Simulation summary

When SnMnCu₂ [Fm3̄m, cubic] is calculated with PBE, the unit cell volume (16 atoms) is 242.9 Å³.

We ran PBEsol on InScO₃ [R3c, rhombohedral] and found that its unit cell volume (hexagonal axes, 30 atoms) is 364.3 Å³.

When ordered Hf₀.₅Zr₀.₅O₂ [I4̄m2, tetragonal] is calculated with LAK, the unit cell volume is 172.2 Å³ and the number of atoms in the cell is 12.

When Co₂NbB₂ [Fmmm, orthorhombic] is calculated with r²SCAN+rVV10, the unit cell volume is 189.9 Å³ and the number of formula units Z is 4.

When UK₃O₄ [P2/c, monoclinic] is calculated with r²SCAN+U, the unit cell volume (16 atoms) is 287.0 Å³.

We ran PBE+D3(BJ) on rock-salt sodium bromide [Fm3̄m, cubic] and found that its unit cell volume (Z = 4) is 205.2 Å³.

We ran r²SCAN on Al₃CuNi₂Hf₃ [P6̄2m, hexagonal] and found that its unit cell volume is 140.9 Å³ and its number of atoms in the cell is 9.

We ran PET-OMat-S (machine-learned potential) on ordered Cd₀.₅Hg₀.₅Te [P4/mmm, tetragonal] and found that its unit cell volume (4 atoms) is 115.7 Å³.

When ScVCO2 [P3m1] is calculated with r²SCAN+rVV10, the unit cell volume is 55.20 Å³, the number of formula units Z is 1 and the volume per atom is 11.04 Å³.

When BiIn₃Ni₂ [Fmm2, orthorhombic] is calculated with PET-OMat-S (machine-learned potential), the unit cell volume is 475.2 Å³, the number of atoms in the cell is 24 and the volume per atom is 19.80 Å³.

We ran PET-OMat-S (machine-learned potential) on Al₆Ag₆Ti [Immm, orthorhombic] and found that its unit cell volume (Z = 2) is 459.4 Å³.

When barium cuprate (BaCuO₂) [P4/mmm, tetragonal] is calculated with PBEsol+D4, the unit cell volume is 58.04 Å³ and the number of atoms in the cell is 4.